Crystal	Space group	Method	Result
hafnium molybdenum phosphide (HfMoP)	P-62m, No. 189	DFT-r2SCAN	cell volume V 140.5 Å³; number of formula units Z 3; volume per atom 15.61 Å³
Dy-Fe-In compound Dy6Fe2In	Immm, No. 71	DFT-r2SCAN	cell volume V 926.6 Å³; number of formula units Z 4
Se2Si	Cc, No. 9	DFT-PBEsol	unit cell volume 645.4 Å³; number of formula units Z 8; volume per atom 26.89 Å³
tetragonal Heusler FeRh2Sn	-	SevenNet-0 (machine-learned potential)	volume of the conventional unit cell (Z = 2) 121.5 Å³; volume per atom 15.19 Å³
lanthanum gallium oxide (La2Ga4O9)	Pbam, No. 55	DFT-r2SCAN	unit cell volume (Z = 2) 395.7 Å³; volume per atom 13.19 Å³
Ba2ClHoO3	P4/nmm, No. 129	DFT-r2SCAN	cell volume 284.3 Å³; number of formula units Z 2
S	P3221, No. 154	r²SCAN+D3(BJ)	conventional cell volume 214.4 Å³; number of atoms in the cell 9; volume per atom 23.82 Å³
Ca2GaInN2O	Pnma, No. 62	DFT-r2SCAN	unit cell volume (28 atoms) 419.2 Å³
strontium zinc phosphide (Sr2ZnP2)	Ibam, No. 72	DFT-PBEsol	unit cell volume (Z = 4) 486.9 Å³; volume per atom 24.34 Å³
Sr-Ir-Al compound Sr2IrAl2	C2/m, No. 12	MACE-MPA-0 (machine-learned potential)	volume of the unit cell (20 atoms) 540.1 Å³
Cd3Hg3S5Se	P3m1, No. 156	DFT-PBEsol	conventional cell volume (Z = 1) 308.6 Å³
Ca2AgSn	Fm-3m	DFT (LDA)	unit cell volume (Z = 4) 390.5 Å³; volume per atom 24.40 Å³
cadmium mercury fluoride (Cd2HgF6)	Immm, No. 71	DFT (LDA)	volume of the conventional unit cell (Z = 2) 231.1 Å³
rubidium potassium sodium arsenide (RbKNaAs)	P63mc, No. 186	DFT-PBEsol	volume of the unit cell (8 atoms) 268.0 Å³; volume per atom 33.50 Å³
Cl3CsSb	Pm-3m, No. 221	r²SCAN+rVV10	cell volume (5 atoms) 164.7 Å³
titanium iridium silicide (TiIrSi)	P-6m2, No. 187	DFT-PBEsol	volume of the unit cell (3 atoms) 42.38 Å³
Pd-Ni-Cd compound PdNi2Cd3	P4/mmm, No. 123	DFT-HSE06	conventional cell volume 93.55 Å³; number of atoms in the cell 6
lanthanum ruthenium boride (LaRu2B2)	Fddd, No. 70	TM	unit cell volume (40 atoms) 597.0 Å³; volume per atom 14.92 Å³
yttrium vanadium oxide (YVO4)	I41/amd, No. 141	PET-MAD-S 1.6 (machine-learned potential)	unit cell volume (24 atoms) 320.2 Å³
Mg3Hg2STe4	R3m	DFT-r2SCAN	unit cell volume (hexagonal axes) 965.7 Å³; number of formula units Z 3
Ta3Nb2VN6	P3	DFT-PBE	unit cell volume (12 atoms) 134.3 Å³
In2S2Se	Immm, No. 71	DFT-PBEsol	unit cell volume (Z = 2) 243.2 Å³
gadolinium aluminum niobium oxide (GdAlNb2O6)	C2, No. 5	DFT-r2SCAN	unit cell volume (Z = 6) 745.2 Å³
Ta-Ru compound TaRu2	Fd-3m, No. 227	DFT-PBEsol	conventional cell volume 362.4 Å³; number of formula units Z 8